Computed values

CaRu$_{2}$Zn$_{2}$B (space group No. 123); DFT-r2SCAN; wavelength (dip in reflectance): 660 nm; reflectance (dip in reflectance): 35 %
Ba2MgPd3As4 (space group P-4m2); DFT-r2SCAN; wavelength (dip in reflectance): 530 nm; reflectance (dip in reflectance): 23 %
CaBi2F11 (space group Ibam); DFT-r2SCAN; wavelength (dip in reflectance): 700 nm; reflectance (dip in reflectance): 2 %
Ti3Te2 (space group I4/mmm); r2SCAN+rVV10; wavelength (dip in reflectance): 500 nm; reflectance (dip in reflectance): 38 %
Na$_{3}$Sr(O$_{2}$)$_{4}$ (space group No. 69); DFT-r2SCAN; wavelength (dip in reflectance): 600 nm; reflectance (dip in reflectance): 0.0 %
Pd$_{2}$ZnAl$_{2}$ (space group No. 127); DFT-r2SCAN; wavelength (dip in reflectance): 730 nm; reflectance (dip in reflectance): 52 %
CaCuAs$_{2}$ (space group No. 63); DFT-r2SCAN; wavelength (dip in reflectance): 440 nm; reflectance (dip in reflectance): 38 %
ZrPt$_{2}$Zn (space group No. 225); DFT-r2SCAN; wavelength (dip in reflectance): 530 nm; reflectance (dip in reflectance): 31 %